Calculated properties

Cu5O4Cl (P21/m); r²SCAN+U+rVV10; unit cell volume: 252.6 Å³; number of atoms in the cell: 20
Na2Mg3Pb2 (C2/m); r2SCAN meta-GGA; cell volume (Z = 2): 376.9 Å³; volume per atom: 26.92 Å³
Ca2Pd2O5 (P21/c); r2SCAN meta-GGA; unit cell volume: 441.7 Å³; number of formula units Z: 4
Cd4GeS5 (I4/mmm); PET-MAD-S 1.6 (machine-learned potential); unit cell volume: 402.0 Å³; number of formula units Z: 2; volume per atom: 20.10 Å³
LiScRhAs (F-43m); DFT (PBEsol); conventional cell volume (16 atoms): 230.5 Å³; volume per atom: 14.41 Å³
ZrTiSe2S2 (P2/m); SCAN+rVV10; unit cell volume (6 atoms): 134.5 Å³; volume per atom: 22.41 Å³
TiTaTe4 (P2/m); r²SCAN+rVV10; unit cell volume: 164.5 Å³; number of formula units Z: 1
Ir7Zn5B3 (Pmma); r2SCAN meta-GGA; conventional cell volume: 373.2 Å³; number of atoms in the cell: 30
C10H13N3O7 (P21); r²SCAN+rVV10; unit-cell volume (66 atoms): 638.2 Å³; volume per atom: 9.670 Å³
Mn2GeO4 (Imma); r²SCAN+U; unit cell volume (Z = 8): 641.2 Å³
TaCoNiPt (F-43m); HSE06 hybrid DFT; unit cell volume: 209.4 Å³; number of atoms in the cell: 16
In4SbAs3Sn4S4 (R3m); DFT (PBEsol); unit cell volume (hexagonal axes, Z = 3): 1309 Å³; volume per atom: 27.28 Å³
BaCaSn2O6 (R32); r2SCAN meta-GGA; conventional cell volume (hexagonal axes): 403.6 Å³; number of formula units Z: 3; volume per atom: 13.45 Å³
TiMo3B8 (R3m); r2SCAN meta-GGA; unit-cell volume (hexagonal axes): 319.0 Å³; number of atoms in the cell: 36
Ta2Ni7 (C2/m); r2SCAN meta-GGA; cell volume: 213.3 Å³; number of formula units Z: 2; volume per atom: 11.85 Å³
ZnAl2O4 spinel (Fd-3m); r2SCAN meta-GGA; cell volume: 527.6 Å³; number of formula units Z: 8
Cd4SSeTe2 (Pmm2); PET-MAD-S 1.6 (machine-learned potential); cell volume V: 198.7 Å³; number of atoms in the cell: 8
TlYTe4 (I4/mcm); r2SCAN meta-GGA; unit cell volume (24 atoms): 816.2 Å³
Ta3NbRu2 (Amm2); r²SCAN+D3(BJ)-ATM+SOC; cell volume V: 196.5 Å³; number of formula units Z: 2
cubic CsO4Cl; MACE-MPA-0 (machine-learned potential); cell volume V: 531.5 Å³; number of formula units Z: 4
layered LiRhO2 (R-3m); vdW-DF-C09; cell volume (hexagonal axes): 112.8 Å³; number of atoms in the cell: 12
Hg4CdTeSe4 (I-4m2); r²SCAN+rVV10; conventional cell volume: 599.6 Å³; number of formula units Z: 2; volume per atom: 29.98 Å³
La4Zn4Si3Ge (C2); r2SCAN meta-GGA; volume of the unit cell: 541.1 Å³; number of formula units Z: 2
Sc3Mg3Pt2Au (P-62m); r2SCAN meta-GGA; cell volume (9 atoms): 173.2 Å³; volume per atom: 19.24 Å³
CoTiAl2 (R3m); EAM (force field) (remark: doubtful: it relaxed to a cell whose proportions differ from the given one's by over 8%); cell volume V (hexagonal axes, 12 atoms): 186.3 Å³; volume per atom: 15.53 Å³
Si2CGe (P3m1); DFT (PBEsol); unit cell volume (16 atoms): 242.8 Å³
ThTlAuSe3 (Cmcm); MACE-MPA-0 (machine-learned potential); unit cell volume: 693.8 Å³; number of formula units Z: 4; volume per atom: 28.91 Å³
SiSSe (Ima2); r²SCAN+D3(BJ); unit cell volume (12 atoms): 317.2 Å³
ordered Ga0.5Al0.5N (R3m); MACE-MPA-0 (machine-learned potential); cell volume V (hexagonal axes): 133.9 Å³; number of atoms in the cell: 12
Si2CN4 (Aea2); DFT (PBEsol); cell volume V (28 atoms): 376.1 Å³; volume per atom: 13.43 Å³
SrRhCoAs2 (I-4m2); DFT-LDA; cell volume (Z = 2): 180.9 Å³
CP2OSe2 (P212121); rev-vdW-DF2; unit cell volume: 532.2 Å³; number of atoms in the cell: 24; volume per atom: 22.18 Å³